First-principles data

| formula | symmetry | theory | result |
|---|---|---|---|
| C26H26S2 | P-1, no. 2 | r2SCAN+rVV10 | volume of the unit cell 486.5 Å³; number of atoms in the cell 54; volume per atom 9.010 Å³ |
| CaB2C2 | I4/mcm | optB88-vdW | unit cell volume 210.3 Å³; number of atoms in the cell 20 |
| Mo3WP6As2 | Cm, no. 8 | r2SCAN meta-GGA | unit cell volume (24 atoms) 367.4 Å³ |
| alpha-cristobalite SiO2 | P41212, no. 92 | PET-OMAD-S (machine-learned potential) | conventional cell volume (Z = 4) 178.2 Å³ |
| Ra2SnO4 | I4/mmm | r2SCAN meta-GGA | unit cell volume (Z = 2) 244.3 Å³ |
| CoPd2Fe intermetallic | P2/m, no. 10 | EAM (force field) | volume of the unit cell (Z = 1) 52.95 Å³ |
| Ta7TiAu4 | I4mm | HSE06 hybrid DFT | cell volume V 422.1 Å³; number of atoms in the cell 24 |
| UAm6O12 (uranium americium oxide) | R-3, no. 148 | r2SCAN meta-GGA | unit cell volume (hexagonal axes, 57 atoms) 862.4 Å³; volume per atom 15.13 Å³ |
| Na2SnWO6 (sodium tin tungsten oxide) | R-3, no. 148 | DFT (PBE) | unit cell volume (hexagonal axes) 361.6 Å³; number of atoms in the cell 30; volume per atom 12.05 Å³ |
| TiSiN2O | Cc | DFT (PBE) | unit-cell volume (20 atoms) 287.5 Å³; volume per atom 14.37 Å³ |
| Al2TeO6 | P-31m | DFT (PBEsol) | unit cell volume 84.12 Å³; number of atoms in the cell 9 |
| WPtAg intermetallic | P4/nmm, no. 129 | DFT (PBEsol) | conventional cell volume 94.06 Å³; number of formula units Z 2 |